Computed values

a dielectric-dependent hybrid+SOC gives the SrTi0.25Hf0.75O3/PbTiO3 heterojunction, coherently strained to (001)-oriented SrTi0.25Hf0.75O3 a barrier height for holes going from the first layer to the second layer of -1.431 eV, a computed energy gap of the first layer of 4.862 eV and a computed energy gap of the second layer of 2.297 eV.
HSE06+SOC gives In0.4375Al0.5625P/In0.125Al0.875As on AlAs(001) a barrier height for holes going from the first layer to the second layer of -0.370 eV, a computed energy gap of the first layer of 2.153 eV and a computed energy gap of the second layer of 1.890 eV.
a dielectric-dependent hybrid+SOC predicts that KTaO3/SrSn0.75Ti0.25O3 on KTaO3(001) has a barrier height for holes going from the first layer to the second layer of 0.161 eV, a computed energy gap of the first layer of 3.775 eV and a computed energy gap of the second layer of 5.242 eV.
HSE06+SOC predicts that the Zn0.0625Mg0.9375S0.4375Se0.5625/In0.8125Al0.1875As0.125P0.875 heterojunction, coherently strained to (110)-oriented ZnS0.375Te0.625 has a barrier height for holes going from the first layer to the second layer of -1.543 eV, a computed energy gap of the first layer of 3.637 eV and a computed energy gap of the second layer of 1.672 eV.
HSE06+SOC predicts that the In0.125Al0.875P0.4375Sb0.5625/Zn0.8125Mg0.1875S0.3125Se0.0625Te0.625 heterojunction, coherently strained to (110)-oriented InP has a barrier height for holes going from the first layer to the second layer of 0.559 eV, a computed energy gap of the first layer of 1.397 eV and a computed energy gap of the second layer of 2.041 eV.
a dielectric-dependent hybrid+SOC predicts that the β-Al1.25In0.5Ga0.25O3/β-Ga1.25Al0.75O3 heterojunction, coherently strained to (010)-oriented β-Ga2O3 (remark: this method failed a lab check: barrier for holes) has a barrier height for holes going from the first layer to the second layer of -0.165 eV.
HSE06+SOC gives the AlSb0.5P0.5/Mg0.625Hg0.375Se heterojunction, coherently strained to (110)-oriented InP a barrier height for holes going from the first layer to the second layer of 0.949 eV, a computed energy gap of the first layer of 1.453 eV and a computed energy gap of the second layer of 1.684 eV.
HSE06+SOC gives the Sn0.125Ge0.875/Ge0.84375Si0.15625 heterojunction, coherently strained to (001)-oriented Ge a barrier height for holes going from the first layer to the second layer of 0.352 eV and a computed energy gap of the second layer of 0.844 eV.
HSE06+SOC predicts that the Mg0.6875Hg0.3125Se/InP0.375As0.625 heterojunction, coherently strained to (110)-oriented InP has a barrier height for holes going from the first layer to the second layer of -0.999 eV, a computed energy gap of the first layer of 1.898 eV and a computed energy gap of the second layer of 0.726 eV.
HSE06+SOC predicts that the InP/Cd0.9375Mg0.0625S0.875Te0.125 heterojunction, coherently strained to (110)-oriented InP has a barrier height for holes going from the first layer to the second layer of 0.480 eV, a computed energy gap of the first layer of 1.38 eV and a computed energy gap of the second layer of 1.74 eV.
a dielectric-dependent hybrid+SOC gives the KSb0.75Ta0.25O3/Ag0.5K0.5NbO3 heterojunction, coherently strained to (001)-oriented SrTiO3 a barrier height for holes going from the first layer to the second layer of -1.043 eV, a computed energy gap of the first layer of 3.582 eV and a computed energy gap of the second layer of 2.588 eV.
HSE06+SOC predicts that the Ga0.5Al0.5N/GaN heterojunction, coherently strained to (0001)-oriented Al0.3125Ga0.6875N (remark: this method failed a lab check: barrier for holes) has a barrier height for holes going from the first layer to the second layer of -0.411 eV.
a dielectric-dependent hybrid+SOC gives the PbSn0.75Zr0.25O3/Ag0.5K0.5TaO3 heterojunction, coherently strained to (001)-oriented CaZr0.5Sn0.5O3 a barrier height for holes going from the first layer to the second layer of 0.388 eV, a computed energy gap of the first layer of 3.306 eV and a computed energy gap of the second layer of 3.577 eV.
a dielectric-dependent hybrid+SOC gives the LaY0.5Al0.5O3/Ag0.5K0.5SbO3 heterojunction, coherently strained to (001)-oriented PbTi0.75Ge0.25O3 a barrier height for holes going from the first layer to the second layer of -0.721 eV, a computed energy gap of the first layer of 6.823 eV and a computed energy gap of the second layer of 1.159 eV.
a dielectric-dependent hybrid+SOC gives the Ca0.5Pb0.5Sn0.75Ti0.25O3/KNbO3 heterojunction, coherently strained to (001)-oriented Ca0.5Pb0.5Sn0.75Ti0.25O3 a barrier height for holes going from the first layer to the second layer of 0.735 eV, a computed energy gap of the first layer of 3.753 eV and a computed energy gap of the second layer of 2.910 eV.
a dielectric-dependent hybrid+SOC predicts that the β-Ga0.5Al1.5O3/β-Al1.5In0.25Ga0.25O3 heterojunction, coherently strained to (001)-oriented β-Al1.5In0.25Ga0.25O3 (remark: this method failed a lab check: barrier for holes) has a barrier height for holes going from the first layer to the second layer of -0.041 eV.
HSE06+SOC gives the GaN/Ga0.5Al0.5N heterojunction, coherently strained to (0001)-oriented Al0.1875Ga0.8125N (remark: this method failed a lab check: barrier for holes) a barrier height for holes going from the first layer to the second layer of 0.381 eV.
a dielectric-dependent hybrid+SOC predicts that the KTaO3/K0.5Ag0.5Ta0.5Nb0.5O3 heterojunction, coherently strained to (001)-oriented NdScO3 has a barrier height for holes going from the first layer to the second layer of -0.329 eV, a computed energy gap of the first layer of 3.717 eV and a computed energy gap of the second layer of 3.090 eV.
HSE06+SOC predicts that the Ge/Ga0.0625Al0.9375As heterojunction, coherently strained to (110)-oriented Ge has a barrier height for holes going from the first layer to the second layer of 1.205 eV, a computed energy gap of the first layer of 0.716 eV and a computed energy gap of the second layer of 1.963 eV.
HSE06+SOC predicts that the Ga0.75Al0.25N/Ga0.1875Al0.8125N heterojunction, coherently strained to (10−10)-oriented Al0.625Ga0.375N (remark: this method failed a lab check: barrier for holes) has a barrier height for holes going from the first layer to the second layer of 0.511 eV.
HSE06+SOC gives the GaSb0.625P0.375/Ga0.3125In0.6875P heterojunction, coherently strained to (001)-oriented GaAs a barrier height for holes going from the first layer to the second layer of 1.019 eV, a computed energy gap of the first layer of 0.919 eV and a computed energy gap of the second layer of 1.670 eV.
HSE06+SOC gives the Hg0.1875Cd0.6875Mg0.125Se/In0.125Al0.125Ga0.75Sb heterojunction, coherently strained to (110)-oriented GaSb a barrier height for holes going from the first layer to the second layer of -1.463 eV, a computed energy gap of the first layer of 1.243 eV and a computed energy gap of the second layer of 0.645 eV.
HSE06+SOC predicts that the GaP0.5625As0.4375/Ge0.96875Si0.03125 heterojunction, coherently strained to (110)-oriented GaAs0.3125P0.6875 has a barrier height for holes going from the first layer to the second layer of -0.968 eV, a computed energy gap of the first layer of 1.972 eV and a computed energy gap of the second layer of 0.525 eV.
HSE06+SOC gives the In0.5625Al0.4375As0.9375Sb0.0625/Hg0.125Zn0.875S0.375Te0.625 heterojunction, coherently strained to (110)-oriented InAs0.3125P0.6875 a barrier height for holes going from the first layer to the second layer of 0.166 eV, a computed energy gap of the first layer of 1.11 eV and a computed energy gap of the second layer of 1.48 eV.
a dielectric-dependent hybrid+SOC predicts that the Sr0.5Ca0.5Hf0.25Sn0.75O3/PbSn0.75Hf0.25O3 heterojunction, coherently strained to (001)-oriented SrHfO3 has a barrier height for holes going from the first layer to the second layer of -1.208 eV, a computed energy gap of the first layer of 5.184 eV and a computed energy gap of the second layer of 3.758 eV.
HSE06+SOC predicts that the Ga0.375Al0.625N/AlN heterojunction, coherently strained to (0001)-oriented Ga0.375Al0.625N (remark: this method failed a lab check: barrier for holes) has a barrier height for holes going from the first layer to the second layer of 0.194 eV.
HSE06+SOC gives the Al0.125In0.875P/MgS heterojunction, coherently strained to (110)-oriented In0.25Ga0.75As a barrier height for holes going from the first layer to the second layer of 2.04 eV, a computed energy gap of the first layer of 1.70 eV and a computed energy gap of the second layer of 4.29 eV.
a dielectric-dependent hybrid+SOC gives the KNbO3/Bi0.5La0.5ScO3 heterojunction, coherently strained to (001)-oriented KNbO3 a barrier height for holes going from the first layer to the second layer of -0.748 eV, a computed energy gap of the first layer of 2.889 eV and a computed energy gap of the second layer of 3.820 eV.
HSE06+SOC predicts that the Zn0.4375Mg0.5625Se0.3125Te0.6875/InAs0.25P0.4375Sb0.3125 heterojunction, coherently strained to (110)-oriented GaSb has a barrier height for holes going from the first layer to the second layer of -0.827 eV and a computed energy gap of the first layer of 2.307 eV.
HSE06+SOC gives the Ga0.875In0.125Sb/Zn0.625Cd0.375S0.25Te0.75 heterojunction, coherently strained to (110)-oriented GaSb a barrier height for holes going from the first layer to the second layer of 0.922 eV, a computed energy gap of the first layer of 0.470 eV and a computed energy gap of the second layer of 1.411 eV.
HSE06+SOC predicts that the Al0.0625In0.9375As/Zn0.1875Cd0.5Mg0.3125Se heterojunction, coherently strained to (110)-oriented ZnSe0.25Te0.75 has a barrier height for holes going from the first layer to the second layer of 1.20 eV, a computed energy gap of the first layer of 0.477 eV and a computed energy gap of the second layer of 2.10 eV.
HSE06+SOC gives the AlSb/Cd0.0625Zn0.9375Te heterojunction, coherently strained to (110)-oriented AlSb a barrier height for holes going from the first layer to the second layer of 0.384 eV, a computed energy gap of the first layer of 1.543 eV and a computed energy gap of the second layer of 1.820 eV.